First-principles data

At the r²SCAN+rVV10, against HSE06's band edges level, cobalt on the copper site (Co_Cu) in monoclinic Ga₃Cu₃Te₄Se₂ (C2) shows a depth of the donor charge transition level from the CBM of 0.89 eV, a distance of the deepest charge transition level from the closer band edge of 0.42 eV, a peak emission energy Eem of the defect of 0.79 eV and a classical energy barrier to non-radiative capture at the defect of 1.69 eV.
At the HSE06 hybrid DFT level, Ba on Hf's site next to Sr on Hf's site in monoclinic HfO2 (P21/c) shows a (-2/-4) defect level above the top of the valence band of 2.21 eV and a (-2/-4) defect level below the bottom of the conduction band of 3.48 eV.
At the r2SCAN meta-GGA level, orthorhombic In₄Rh₂Zr₅ (Pbam) shows a DOS(EF) of 0.27 per eV per atom.
According to r²SCAN+U+rVV10 shifted to the HSE06 gap, monoclinic MoNa₃Br₇ (Cm) has a calculated optical absorption onset relative to Eg of 0.01 eV, an optical absorption edge at 10 μm⁻¹ (direct transitions only) of 1.84 eV, an optical absorption coefficient for vertical transitions at a wavelength of 589 nm of 3.5 per μm and an ideal solar conversion efficiency of a 0.5 micron thick PV cell without phonon-assisted absorption of 31.1 %.
According to TM, triclinic BiCu₂SrF₈ (P1̄) has a maximum site-projected spin moment of 0.425 μB.
According to r²SCAN+rVV10, AuTlBr4 (C2/m) (-1.5% biaxial strain in the (010) plane) has a distance from gold to the furthest atom in its first coordination sphere of 2.451 Å and a lattice strain perpendicular to the (010) planes of 0.876 %.
According to r²SCAN+rVV10, Au (100) on a La₂O₂Se (011̄1) substrate, coincidence cell 2 (remark: this method failed a lab check: work of separation) has a work of separation of 0.965 J/m2.
According to HSE06 hybrid DFT, hexagonal YN₅H₂₇B₃ (P6₃) has a calculated Eg^dir of 6.57 eV and a calculated band-gap energy (incl. SOC) of 6.44 eV.
According to r²SCAN+rVV10, hexagonal MoMnSe₄ (P6̄m2) (T = 300 K) has a median velocity of phonons carrying heat along the best-conducting direction of 2.3 km s⁻¹ and a median τ of heat-carrying phonons along the κ_max direction of 34 ps.
According to r²SCAN with HSE06 band edges, a missing oxygen atom (V_O) in orthorhombic BeSeO₃·H₂O (P2₁2₁2₁) (4a site (0.23, 0.42, 0.14), most favorable growth conditions for the defect) (remark: further charges may be stable) has an E_form at the VBM (q = +2) of -2.27 eV, an E_form at the VBM (q = +1) of 0.80 eV and an E_form at the VBM (q = 0) of 2.89 eV.
According to r2SCAN meta-GGA, Sr2Pb2YCu3O8 (Pmna) has an energy above hull (E_hull) of 9 meV per atom, a cohesive energy (E_coh) of 4.91 eV/atom, a mass density of 7.23 g/cc and a SOC-corrected formation energy of -1.899 eV/atom.
At the HSE06 + spin-orbit coupling level, the CdSe/Zn₀.₁₈₇₅Cd₀.₆₂₅Mg₀.₁₈₇₅Se heterojunction on Zn₀.₁₂₅Cd₀.₈₇₅Se(001) shows a conduction band lineup (Zn₀.₁₈₇₅Cd₀.₆₂₅Mg₀.₁₈₇₅Se measured from CdSe) of 0.299 eV, a valence band lineup (CdSe measured from Zn₀.₁₈₇₅Cd₀.₆₂₅Mg₀.₁₈₇₅Se) of 0.143 eV, a calculated band gap Eg of CdSe of 1.37 eV and a calculated band gap Eg of Zn₀.₁₈₇₅Cd₀.₆₂₅Mg₀.₁₈₇₅Se of 1.82 eV.